Computed values

We ran r2SCAN on Y3AgSn3 (C2/m) and found that its unscreened plasma frequency is 1.87 eV, its root-mean-square Fermi velocity is 2.64 ×10⁵ m/s, its bulk resistivity × electron mean free path is 42.2 ×10⁻¹⁶ Ω m², its minimum plasma frequency is 1.65 eV, its maximum plasma energy ħω_p is 2.08 eV and its ρ × λ (best axis) is 32.4 ×10⁻¹⁶ Ω m².
We ran HSE06 on O₈P₂Rb₂U (P3̄, No. 147) and found that its computed Eg^dir is 3.52 eV.
We ran PBEsol on AgCu₂Mg (P4/mmm, No. 123) and found that its D(E) averaged from about 0.2 eV below to about 0.2 eV above EF is 0.305 states/eV per atom, its average vF is 10.56 10⁵ m/s, its shear modulus (VRH average) is 40.73 GPa, its E_Hill is 108.4 GPa, its C11 is 134.7 GPa and its C12 is 88.80 GPa.
We ran r2SCAN on Cu5AgZn2 (Amm2) and found that its heat of formation is -0.02 eV/atom.
When Ac₄Ir₂Se (R3̄m, No. 166) is calculated with r²SCAN+rVV10, the electronic density of states at the Fermi level N(EF) is 0.18 per eV per atom.
We ran r2SCAN on C₂OZr₄ (C2/m, No. 12) and found that its unscreened Drude plasma frequency ħω_p is 3.18 eV, its minimum Drude plasma frequency over polarization directions is 2.45 eV, its lowest plasmon excitation energy is 15.77 eV, its solar absorptance αs (opaque) is 52 %, its fraction of daylight transmitted by a 10-nm-thick film is 34 % and its energy width ΔE of the hyperbolic window is 0.00 eV.
When C₁₈H₁₄O₂S₂ (P1̄, No. 2) is calculated with LDA (remark: doubtful: it includes the strain energy of another functional's geometry), the heat of formation is -0.06 eV/atom.
When BeMgS₂ (I4̄2d, No. 122) (600 K) is calculated with r2SCAN, the size of cubic forces relative to harmonic forces in per cent for classical thermal motion is 25, the four-phonon scattering as a percentage of all scattering of heat-carrying phonons is 11 and the coherence contribution to lattice thermal conductivity in percent is 3.